First-principles data

According to DFT-r2SCAN, La5Fe2Nb2Si2N7 [I4/mmm] has a density ρ of 6.40 g/cm3, a decomposition energy ΔEd (compound minus competing phases) of 48 meV atom⁻¹, a crystal binding energy relative to isolated atoms of 5.95 eV per atom and a DOS at EF of 0.25 per eV per atom. According to r²SCAN+U, Eu2Fe(BO3)2 [C2/m, monoclinic] has a magnetic moment per atom of 0.91 μ_B/atom.